Within DFT-PBEsol, S$_4$TiW (Imma) is found to have a cell volume (Z = 4) of 422.8 Å³ and a volume per atom of 17.62 Å³.
Within DFT-HSE06, Ge$_2$IrMg$_4$Rh (P$\bar{6}$m2) is found to have a cell volume of 137.5 Å³, a number of formula units Z of 1 and a volume per atom of 17.19 Å³.